Calculated properties

According to r2SCAN-L, orthorhombic intermetallic TaNbFe (space group Fmmm) has a density of states within about 0.2 eV of the Fermi level of 1.045 states/eV per atom.
According to PBEsol, orthorhombic intermetallic Fe2PdNi5 (space group Pbam) (+0.5% (001) biaxial strain) has a longest distance from Fe to its first shell of neighbours of 2.627 Å and a strain normal to the (001) plane of -0.608 %.